TaTi3O (Pm-3m, no. 221) was studied in N12, where its lowest optical phonon at the zone centre (negative if imaginary) equals 158.0 cm⁻¹. The (101) facet of GaPtAgO4 (Imma, no. 74) (Ga termination above Ag, from the bulk band edges) was studied in r2SCAN, where its surface ionization energy equals 5.55 eV.